When CoAuS2 (R-3m) is calculated with DFT-r2SCAN, the E(VB) − E(VB−1) is 0.00 eV.